Simulation summary

| formula | symmetry | system | theory | result |
|---|---|---|---|---|
| LaYV2O8 | I-4 | -3% biaxial strain in the (100) plane, other dimensions held | mBJ | calculated band gap 3.54 eV |
| PaCuGe | P-6m2 | - | r2SCAN | interband ε2 (0.5 eV) 73; interband ε2 (0.75 eV) 31; interband ε2 (1 eV) 25; interband ε2 (1.25 eV) 24; interband ε2 (1.5 eV) 24; interband ε2 (2 eV) 25 |
| Ag3GeO4 | P-43n | - | r2SCAN | interband ε2 (0.5 eV) 17; interband ε2 (0.75 eV) 2.4; interband ε2 (1 eV) 0.47; interband ε2 (1.25 eV) 0.91; interband ε2 (1.5 eV) 1.3; interband ε2 (2 eV) 2.3 |
| defect-spinel aluminum sulfide | - | point defect H_{i}, at the allowed chemical potentials that minimize its formation energy | r²SCAN with HSE06 band edges | formation energy with Fermi level in mid gap 0.95 eV |
| TiTe5(010) surface | Cmcm | - | LDA | surface energy 0.09 J/m2 |
| RbCoBiCl6(11-20) surface | P312 | slab thickness = 6.7 Å | HISS | surface ionization energy 8.22 eV |
| Sc2NiIr5B2 | P4/mbm | non-spin-polarized | r2SCAN | volume 13.0 Å³/atom |
| NbV2W7(110) surface | P2/m | - | r2SCAN | surface energy 3.70 J/m2 |
| Ni2Pd | Fd-3m | - | r2SCAN | net moment 0.53 μB/atom |
| Ga3AlSb4 | P-43m | - | r²SCAN+rVV10 | mean linear thermal expansion (100 K) 2.9 ppm/K; mean linear thermal expansion (200 K) 5.3 ppm/K; mean linear thermal expansion (300 K) 6.0 ppm/K; mean linear thermal expansion (400 K) 6.3 ppm/K; mean linear thermal expansion (500 K) 6.4 ppm/K; mean linear thermal expansion (700 K) 6.5 ppm/K |
| CaPd2As4 | I4/mmm | - | HSE06 | calculated band gap 0.00 eV |
| TiPdAu | I4mm | -3% [110] uniaxial strain | SevenNet-l3i5 (machine-learned potential) | energy relative to the unstrained cell 7.408 meV/atom; uniaxial stress, positive in tension -4.927 GPa |